Calculated properties

C32H32N2O4Zn (No. 5) | r2SCAN+rVV10 shifted to the HSE06 gap | n (λ = 589 nm, E nearly ⊥ bc): 1.77 | index of refraction along b at a wavelength of 589 nm: 1.81 | refractive index at 589 nm at 7° to the c axis: 2.09
Fr2Ga2Sb2O7 (P-3m1) | DFT (r2SCAN) | r2SCAN gap without SOC: 3.96 eV
C16H12HgN6O4 (No. 2) | r2SCAN+rVV10 | average atomic basin volume of mercury from Bader analysis: 21.1 Å3 | average atomic basin volume of carbon from Bader analysis: 9.9 Å3 | average atomic basin volume of oxygen from Bader analysis: 16.0 Å3 | average atomic basin volume of nitrogen from Bader analysis: 14.1 Å3 | average atomic basin volume of hydrogen from Bader analysis: 6.2 Å3
Hf5In3 (No. 123) | DFT (r2SCAN) | interband part of Im ε(ω) at a photon energy of 3 eV: 18 | interband part of Im ε(ω) at a photon energy of 5 eV: 12
AgCaSe3Y (No. 11) | r2SCAN+rVV10 | Ag-site Vzz: 4.23 ×10²¹ V/m² | asymmetry parameter of the electric field gradient at Ag: 0.12 | Ca-site Vzz: -1.25 ×10²¹ V/m² | asymmetry parameter of the electric field gradient at Ca: 0.48 | Ca quadrupolar coupling magnitude: 1.23 MHz | highest Ca NQR frequency: 0.257 MHz
antifluorite Li2Te (Fm-3m) | DFT (r2SCAN) | occupation n_5s per Te atom: 1.7 | tellurium 5s band centre (filled states only, valence band top at zero): -9.82 eV | occupation n_5p per Te atom: 5.3 | tellurium 5p band centre (filled states only, valence band top at zero): -1.37 eV
Pr3Re2N6 (I4/mmm) | r2SCAN+DMFT at 600 K, paramagnetic (remark: 4f moments left out; 4f levels left out) | effective mass enhancement from dynamical mean-field theory: 1.09 | DMFT electronic specific heat coefficient per formula unit: 6.6 mJ/(mol K²) | instantaneous local moment (DFT+DMFT): 1.703 μB | DMFT local moment m_loc on long timescales: 0.10 μB | DMFT gap in the paramagnetic phase: 0.0 eV
Fe2NiSn (No. 123) | LDA+SOC | electronic DOS in a window of about ±0.2 eV centered on the Fermi energy: 0.816 states/eV per atom | largest atomic spin magnetic moment: 2.281 μB | maximum on-site orbital magnetic moment (absolute value): 0.067 μB
AsSe2Te (No. 1) | r2SCAN+SOC (remark: The undoped crystal's own electrons and holes change the coefficient by 10 μV/K or more up to 10¹⁸ per cm³ at 900 K, and the second set's often at heavier doping and lower temperature too. Those values hang on the gap, and on giving electrons and holes the same relaxation time. r2SCAN usually makes a gap too narrow. HSE06 gives these bands a gap of 1.35 eV) | thermoelectric power of the undoped crystal along its lowest-resistivity direction at 600 K: -625 μV K⁻¹ | thermoelectric power of the undoped crystal along its lowest-resistivity direction at 900 K: -452 μV K⁻¹ | S (undoped, second-best conducting axis, 600 K): 384 μV K⁻¹ | S (undoped, second-best conducting axis, 900 K): 225 μV K⁻¹ | intrinsic Seebeck coefficient along the least conductive principal axis at 600 K: 298 μV K⁻¹ | intrinsic Seebeck coefficient along the least conductive principal axis at 900 K: 142 μV K⁻¹
monolayer h-BN on Nb(110) | r2SCAN+rVV10 | unrelaxed work of separation W_sep: 0.963 J/m² | vertical separation dz at the interface: 2.453 angstrom | contact work function: 4.678 eV | sheet-induced vacuum level shift: -1.392 eV
InS3Sb (No. 62), point defect Sn_Sb | hybrid DFT (HSE06) (remark: further charges may be stable) | E(-/+) - E_VBM: 0.85 eV | E_CBM - E(-/+): 1.29 eV
CoO2 (Pnnm) | DFT (r2SCAN) | E_f: -1.1 eV/atom